1. Ge₂Nb₄O₁₁S (space group No. 7): r2SCANh unit-cell volume 482.4 Å³, number of formula units Z 2